First-principles data

Be2YRbCl8 [No. 148] by r2SCAN+rVV10 → E_hull 30 meV/atom, cohesive energy (E_coh) 4.10 eV per atom, ρ_calc 2.72 g/cm^3
LiNaO2 [No. 194] by DFT (r2SCAN) → E_hull 0.0 meV/atom, cohesive energy (E_coh) 3.48 eV per atom, ρ_calc 2.56 g/cm^3
MnLi2Cl4 [No. 74] by r2SCAN+U → E_hull 0.0 meV/atom, ρ_calc 2.43 g/cm^3
RbPaI6 [C2/m] by r2SCAN+rVV10 → E_hull 0.0 meV/atom, cohesive energy (E_coh) 3.27 eV per atom, ρ_calc 4.76 g/cm^3, ΔE_f with SOC -1.222 eV per atom
CuCmOS [No. 129] by DFT (r2SCAN) → E_hull 4 meV/atom, cohesive energy (E_coh) 5.49 eV per atom, ρ_calc 9.40 g/cm^3, total magnetization 0.00 μB per formula unit, ΔE_f with SOC -2.103 eV per atom
C14H14N2S3 [No. 2] by r2SCAN+rVV10 → E_hull 211 meV/atom, cohesive energy (E_coh) 4.81 eV per atom, ρ_calc 1.48 g/cm^3
SnInAuSe3 [No. 63] by r2SCAN+rVV10 → E_hull 29 meV/atom, cohesive energy (E_coh) 3.45 eV per atom, ρ_calc 7.37 g/cm^3, ΔE_f with SOC -0.433 eV per atom
ScMgTlTe3 [No. 11] by r2SCAN+rVV10 → E_hull 55 meV/atom, cohesive energy (E_coh) 3.66 eV per atom, ρ_calc 5.66 g/cm^3, ΔE_f with SOC -0.977 eV per atom
ThTl3Br7 [No. 8] by r2SCAN+rVV10 → E_hull 48 meV/atom, cohesive energy (E_coh) 3.55 eV per atom, ρ_calc 5.93 g/cm^3, ΔE_f with SOC -1.343 eV per atom
ZnMg6CaO8 [No. 123] by DFT (r2SCAN) → E_hull 84 meV/atom, cohesive energy (E_coh) 5.04 eV per atom, ρ_calc 3.93 g/cm^3
NbAgRb2S4 [No. 70] by r2SCAN+rVV10 → E_hull 0.0 meV/atom, cohesive energy (E_coh) 4.18 eV per atom, ρ_calc 3.59 g/cm^3
UAgCsSe3 [No. 63] by r2SCAN+rVV10 → E_hull 0.0 meV/atom, cohesive energy (E_coh) 4.32 eV per atom, ρ_calc 6.59 g/cm^3, ΔE_f with SOC -1.310 eV per atom
V2BaO2F8 [No. 2] by r2SCAN+rVV10 → E_hull 0.0 meV/atom, cohesive energy (E_coh) 5.22 eV per atom, ρ_calc 4.14 g/cm^3
CoMgIO6 [No. 149] by DFT (r2SCAN) → E_hull 0.0 meV/atom, cohesive energy (E_coh) 3.99 eV per atom, ρ_calc 5.37 g/cm^3, ΔE_f with SOC -1.231 eV per atom
NiPbRb2F6 [No. 225] by r2SCAN+U → E_hull 25 meV/atom, ρ_calc 5.33 g/cm^3, ΔE_f with SOC -2.628 eV per atom
EuAsO2Cl [No. 11] by DFT (r2SCAN) → E_hull 104 meV/atom, cohesive energy (E_coh) 4.54 eV per atom, ρ_calc 4.96 g/cm^3
Ca3B2N4 [Pnnm] by DFT (r2SCAN) → E_hull 0.0 meV/atom, cohesive energy (E_coh) 5.56 eV per atom, ρ_calc 2.52 g/cm^3; vs experiment: Ca3B2N4 (β, cubic, Im-3m): density = 2.511 g/cm³ (calculated from X-ray cell)
PuTlRbF6 [No. 163] by DFT (r2SCAN) → E_hull 73 meV/atom, cohesive energy (E_coh) 4.50 eV per atom, ρ_calc 5.76 g/cm^3, ΔE_f with SOC -3.230 eV per atom
C5H11N13O7 [No. 2] by r2SCAN+rVV10 → E_hull 401 meV/atom, cohesive energy (E_coh) 4.30 eV per atom, ρ_calc 1.91 g/cm^3
UBi2Cs2S6 [No. 12] by r2SCAN+rVV10 → E_hull 0.0 meV/atom, cohesive energy (E_coh) 4.01 eV per atom, ρ_calc 5.23 g/cm^3, ΔE_f with SOC -1.119 eV per atom
SrAs2O6 [No. 162] by DFT (r2SCAN) → E_hull 0.0 meV/atom, cohesive energy (E_coh) 4.66 eV per atom, ρ_calc 4.93 g/cm^3
PuHg3S2Cl6 [No. 12] by r2SCAN+rVV10 → E_hull 70 meV/atom, cohesive energy (E_coh) 2.83 eV per atom, ρ_calc 5.74 g/cm^3, ΔE_f with SOC -1.178 eV per atom
norrishite (Mn2LiKSi4O12) by r2SCAN+U → E_hull 0.0 meV/atom, ρ_calc 3.24 g/cm^3; vs experiment: density = 3.25 g/cm³ (norrishite 1M, single crystal, measured specific gravity)
FePdSbO6 [P-31c] by r2SCAN+U → E_hull 60 meV/atom, ρ_calc 6.45 g/cm^3, ΔE_f with SOC -1.249 eV per atom
K6H2I3Br [No. 12] by r2SCAN+rVV10 → E_hull 48 meV/atom, cohesive energy (E_coh) 2.57 eV per atom, ρ_calc 2.75 g/cm^3, ΔE_f with SOC -1.223 eV per atom
KUBS4 [P21/m] by DFT (r2SCAN) → E_hull 4 meV/atom, cohesive energy (E_coh) 4.83 eV per atom, ρ_calc 4.38 g/cm^3, ΔE_f with SOC -1.355 eV per atom
BiLaGeO5 [No. 61] by DFT (r2SCAN) → E_hull 0.0 meV/atom, cohesive energy (E_coh) 5.39 eV per atom, ρ_calc 6.69 g/cm^3, ΔE_f with SOC -2.297 eV per atom
C3H2AgN3O2 [No. 14] by r2SCAN+rVV10 → E_hull 408 meV/atom, cohesive energy (E_coh) 4.76 eV per atom, ρ_calc 3.02 g/cm^3
TiRb3Cl6 [No. 2] by r2SCAN+U+rVV10 → E_hull 12 meV/atom, ρ_calc 2.79 g/cm^3
C17H16ClCuN3O2 [No. 4] by r2SCAN+rVV10 → E_hull 193 meV/atom, cohesive energy (E_coh) 5.01 eV per atom, ρ_calc 1.63 g/cm^3
Fe2LiRbCl8 [No. 12] by r2SCAN+U+rVV10 → E_hull 26 meV/atom, ρ_calc 2.48 g/cm^3
VYF6 [No. 225] by r2SCAN+U → E_hull 53 meV/atom, ρ_calc 3.03 g/cm^3